Simulation summary

Task: estimate the DFT-PBE result for AuCrS₂ (gold chromium sulfide) in R3̄m (remark: not the ground state).
Answer: net magnetic moment 3.00 μB/formula unit

Task: estimate the r²SCAN+rVV10 result for tetragonal FeIrScB$_2$ in I-4m2, No. 119 (remark: another spin order may be lower).
Answer: magnetic moment 2.29 μB/formula unit

Task: estimate the DFT-r2SCAN result for hexagonal Tc$_3$Nb$_3$K$_2$Se$_6$ in P-6, No. 174.
Answer: magnetic moment per formula unit 0.00 μB

Q: What does r²SCAN+U give for monoclinic CrNa$_2$Cl$_4$ in P2$_1$/c, No. 14?
A: The magnetic moment is 0.00 μB per formula unit.